{"compound": "Li3Ce4O4S4", "space_group": "I-42m", "method": "DFT-r2SCAN", "cell volume (Z = 2) [Å³]": 524.4}
{"compound": "tetragonal Au2Ta3", "space_group": "I4/mmm", "method": "DFT-PBEsol", "cell volume (10 atoms) [Å³]": 172.2, "volume per atom [Å³]": 17.22}
{"compound": "cubic CeS", "space_group": "Fm-3m", "method": "TPSS", "cell volume [Å³]": 181.6, "number of atoms in the cell": 8}
{"compound": "filled β-Mn-type Mo3NPd2", "method": "PET-MAD-S 1.6 (machine-learned potential)", "cell volume [Å³]": 317.2, "number of atoms in the cell": 24, "volume per atom [Å³]": 13.22}
{"compound": "cubic N2Np", "space_group": "Fm-3m", "method": "rMS-RPBEl", "cell volume (Z = 4) [Å³]": 140.1, "volume per atom [Å³]": 11.68}
{"compound": "orthorhombic As4Ga3In", "space_group": "Amm2", "method": "DFT-HSE06", "cell volume [Å³]": 410.3, "number of atoms in the cell": 16, "volume per atom [Å³]": 25.65}
{"compound": "Pt6TiSi2", "space_group": "P-6", "method": "rSCAN", "cell volume [Å³]": 134.9, "number of formula units Z": 1, "volume per atom [Å³]": 14.99}
{"compound": "monoclinic AgKO2", "space_group": "C2/c", "method": "HISS+SOC", "cell volume [Å³]": 315.4, "number of formula units Z": 4}
{"compound": "hexagonal Al4Sc5", "space_group": "P63/mcm", "method": "DFT-r2SCAN", "cell volume (Z = 2) [Å³]": 367.4}
{"compound": "AgC", "space_group": "P-6m2", "method": "DFT-r2SCAN", "cell volume (Z = 2) [Å³]": 76.44, "volume per atom [Å³]": 19.11}
{"compound": "trigonal AgCdLaSb2", "space_group": "P3m1", "method": "PET-OMAD-S (machine-learned potential)", "cell volume [Å³]": 137.6, "number of atoms in the cell": 5}
{"compound": "CoPtPd2Si4", "space_group": "Pm", "method": "DFT-r2SCAN", "cell volume [Å³]": 112.0, "number of formula units Z": 1}
{"compound": "tetragonal Ba4O12PbSnZr2", "space_group": "I4/mmm", "method": "DFT-PBEsol", "cell volume [Å³]": 588.1, "number of formula units Z": 2, "volume per atom [Å³]": 14.70}
{"compound": "wurtzite CdO", "space_group": "P63mc", "method": "DFT-PBEsol", "cell volume [Å³]": 64.19, "number of formula units Z": 2}
{"compound": "trigonal Ge4Si7Sn", "space_group": "P3m1", "method": "DFT-r2SCAN", "cell volume [Å³]": 264.4, "number of atoms in the cell": 12}
{"compound": "orthorhombic O2SrZn", "space_group": "Pnma", "method": "DFT-PBEsol", "cell volume (Z = 4) [Å³]": 217.8, "volume per atom [Å³]": 13.62}
{"compound": "rhombohedral Ba2CrO6Os", "space_group": "R-3m", "method": "DFT-r2SCAN", "cell volume (hexagonal axes, Z = 6) [Å³]": 802.2}
{"compound": "δ-Ni3Ta", "method": "DFT-PBE", "cell volume [Å³]": 98.95, "number of formula units Z": 2, "volume per atom [Å³]": 12.37}
{"compound": "tetragonal MoO6W", "space_group": "P4mm", "method": "SevenNet-l3i5 (machine-learned potential)", "cell volume (8 atoms) [Å³]": 116.4}
{"compound": "tetragonal F2I2PbSn", "space_group": "P4mm", "method": "DFT (LDA)", "cell volume [Å³]": 145.4, "number of formula units Z": 1}
{"compound": "monoclinic Al3As5BIn", "space_group": "Cm", "method": "MACE-MPA-0 (machine-learned potential)", "cell volume (Z = 2) [Å³]": 450.1}
{"compound": "rhombohedral FeNi2O6Pa", "space_group": "R3", "method": "r2SCAN+U", "cell volume (hexagonal axes) [Å³]": 339.9, "number of formula units Z": 3}
{"compound": "tetragonal Ag6GaHg", "space_group": "P4/mmm", "method": "HISS", "cell volume [Å³]": 143.2, "number of atoms in the cell": 8}
{"compound": "orthorhombic Cd2K2Rb2SiSn", "space_group": "Amm2", "method": "PBEsol+D3", "cell volume [Å³]": 561.3, "number of formula units Z": 2}